{"formula": "Li3Er2BiS6", "sg": "C2/m", "xc": "r²SCAN", "remark": "4f levels left out", "energy above hull [meV/atom]": 3, "density [g/cm³]": 5.11, "formation energy with spin-orbit coupling [eV/atom]": -1.674}
{"formula": "MgFeO3", "sg": "R-3", "xc": "r2SCAN+U", "energy above hull [meV/atom]": 105, "density [g/cm³]": 4.26}
{"formula": "LiScIn4S8", "sg": "R3m", "xc": "r²SCAN", "energy above hull [meV/atom]": 12, "cohesive energy [eV/atom]": 3.90, "density [g/cm³]": 4.07}
{"formula": "Rb2NaTl3Cl6", "sg": "C2/m", "xc": "r2SCAN+rVV10", "energy above hull [meV/atom]": 37, "cohesive energy [eV/atom]": 3.17, "density [g/cm³]": 4.53, "formation energy with spin-orbit coupling [eV/atom]": -1.645}
{"formula": "BaLaNiNbO6", "sg": "P1", "xc": "r2SCAN+U", "energy above hull [meV/atom]": 30, "density [g/cm³]": 6.67}
{"formula": "CsSm2CuS4", "sg": "Cmcm", "xc": "r2SCAN+rVV10", "remark": "4f levels left out", "energy above hull [meV/atom]": 0.0, "density [g/cm³]": 5.20}
{"formula": "Cs4LiNp3O12", "sg": "Immm", "xc": "r²SCAN", "energy above hull [meV/atom]": 50, "cohesive energy [eV/atom]": 5.22, "density [g/cm³]": 6.93, "formation energy with spin-orbit coupling [eV/atom]": -2.679}
{"formula": "Na3Ce2SmS6", "sg": "C2/m", "xc": "r²SCAN", "remark": "4f levels left out", "energy above hull [meV/atom]": 1, "density [g/cm³]": 3.91, "net moment without the 4f moments of Sm [μB per formula unit]": 2}
{"formula": "K4RaCl6", "sg": "Cmcm", "xc": "r2SCAN+rVV10", "energy above hull [meV/atom]": 34, "cohesive energy [eV/atom]": 3.64, "density [g/cm³]": 2.86, "formation energy with spin-orbit coupling [eV/atom]": -2.439}
{"formula": "Ca3CdON2", "sg": "P4/mmm", "xc": "r²SCAN", "energy above hull [meV/atom]": 15, "cohesive energy [eV/atom]": 4.22, "density [g/cm³]": 4.08}
{"formula": "CsKNiI4", "sg": "P2_1/m", "xc": "r2SCAN+U+rVV10", "energy above hull [meV/atom]": 30, "density [g/cm³]": 4.25, "formation energy with spin-orbit coupling [eV/atom]": -1.077}
{"formula": "ordered BaSe0.2S0.8", "sg": "Immm", "xc": "r2SCAN+rVV10", "energy above hull [meV/atom]": 4, "cohesive energy [eV/atom]": 5.05, "density [g/cm³]": 4.45}
{"formula": "Fr2NaMoF6", "sg": "Fm-3m", "xc": "r2SCAN+U", "energy above hull [meV/atom]": 0.0, "density [g/cm³]": 6.23, "formation energy with spin-orbit coupling [eV/atom]": -2.982}
{"formula": "AlSnBrCl4", "sg": "C2/m", "xc": "r2SCAN+rVV10", "energy above hull [meV/atom]": 44, "cohesive energy [eV/atom]": 3.45, "density [g/cm³]": 2.68, "formation energy with spin-orbit coupling [eV/atom]": -1.456}
{"formula": "wurtzite indium antimonide", "experiment": "InSb (F-43m): formation enthalpy -30.5 kJ/mol (298.15 K); InSb (cubic -43m, F-43m): density 5770 kg/m³; InSb (zincblende, F-43m): cohesive energy 2.8 eV per atom", "xc": "r2SCAN+rVV10", "energy above hull [meV/atom]": 9, "cohesive energy [eV/atom]": 2.91, "density [g/cm³]": 5.67, "formation energy with spin-orbit coupling [eV/atom]": -0.194}
{"formula": "MnSnF4", "sg": "C2", "xc": "r2SCAN+U+rVV10", "energy above hull [meV/atom]": 37, "density [g/cm³]": 4.60, "formation energy with spin-orbit coupling [eV/atom]": -2.643}
{"formula": "Tl3NpSb3Se8", "sg": "R-3m", "xc": "r2SCAN+rVV10", "energy above hull [meV/atom]": 32, "cohesive energy [eV/atom]": 3.41, "density [g/cm³]": 6.84, "formation energy with spin-orbit coupling [eV/atom]": -0.587}
{"formula": "C13H12Cl2N2OZn", "sg": "P-1", "xc": "r2SCAN+rVV10", "energy above hull [meV/atom]": 217, "cohesive energy [eV/atom]": 4.88, "density [g/cm³]": 1.70}
{"formula": "wurtzite indium phosphide", "experiment": "InP (F-43m): cohesive energy 3.48 eV per atom; InP (zincblende, F-43m): density 4810 kg/m³ (298 K)", "xc": "r2SCAN+rVV10", "energy above hull [meV/atom]": 0.0, "cohesive energy [eV/atom]": 3.44, "density [g/cm³]": 4.75}
{"formula": "NaAgCoBr4", "sg": "I-4", "xc": "r2SCAN+U+rVV10", "energy above hull [meV/atom]": 81, "density [g/cm³]": 4.09}
{"formula": "RbTl2VCl6", "sg": "R-3", "xc": "r2SCAN+U+rVV10", "energy above hull [meV/atom]": 37, "density [g/cm³]": 4.30, "formation energy with spin-orbit coupling [eV/atom]": -1.480}
{"formula": "Ba2Ge", "sg": "Pnma", "xc": "r²SCAN", "energy above hull [meV/atom]": 0.0, "cohesive energy [eV/atom]": 3.29, "density [g/cm³]": 4.92}
{"formula": "ZrSe2I2", "sg": "C2/m", "xc": "r2SCAN+rVV10", "energy above hull [meV/atom]": 0.0, "cohesive energy [eV/atom]": 3.89, "density [g/cm³]": 5.12, "formation energy with spin-orbit coupling [eV/atom]": -1.027}
{"formula": "CuMnP2S6", "sg": "C2", "xc": "r2SCAN+rVV10", "energy above hull [meV/atom]": 25, "cohesive energy [eV/atom]": 3.78, "density [g/cm³]": 3.14}
{"formula": "TlCeP2S7", "sg": "P2_1/c", "xc": "r2SCAN+rVV10", "energy above hull [meV/atom]": 0.0, "cohesive energy [eV/atom]": 4.11, "density [g/cm³]": 3.90, "formation energy with spin-orbit coupling [eV/atom]": -0.880}
{"formula": "CeGaSbO6", "sg": "P-31c", "xc": "r²SCAN", "energy above hull [meV/atom]": 46, "cohesive energy [eV/atom]": 5.33, "density [g/cm³]": 6.31, "formation energy with spin-orbit coupling [eV/atom]": -2.389}
{"formula": "C18H18N8NiO2", "sg": "P-1", "xc": "r2SCAN+rVV10", "energy above hull [meV/atom]": 233, "cohesive energy [eV/atom]": 4.96, "density [g/cm³]": 1.60}
{"formula": "Cs3PdO2", "sg": "Pnnm", "xc": "r2SCAN+rVV10", "energy above hull [meV/atom]": 36, "cohesive energy [eV/atom]": 3.12, "density [g/cm³]": 5.27}
{"formula": "LiOsF6", "sg": "R-3", "xc": "r²SCAN", "energy above hull [meV/atom]": 0.0, "cohesive energy [eV/atom]": 4.24, "density [g/cm³]": 5.16, "formation energy with spin-orbit coupling [eV/atom]": -2.369}
{"formula": "PdTeBr2", "sg": "P-1", "xc": "r2SCAN+rVV10", "energy above hull [meV/atom]": 0.0, "cohesive energy [eV/atom]": 2.90, "density [g/cm³]": 6.10, "formation energy with spin-orbit coupling [eV/atom]": -0.420}
{"formula": "KBa2USe5", "sg": "Immm", "xc": "r2SCAN+rVV10", "energy above hull [meV/atom]": 61, "cohesive energy [eV/atom]": 4.59, "density [g/cm³]": 4.92, "formation energy with spin-orbit coupling [eV/atom]": -1.832}
{"formula": "BaFe2(SeO3)4", "sg": "P2/c", "xc": "r2SCAN+U", "energy above hull [meV/atom]": 0.0, "density [g/cm³]": 4.45}